Simulation summary

Q: What does r²SCAN give for Co6Al5Ga3 (Pm) (Pm order with 75% unlike pairs)?
A: The volume is 12.7 A^3/atom.

Task: estimate the r²SCAN result for AlZn4Cu3Ca2 (P-4m2).
Answer: computed bandgap energy 0.00 eV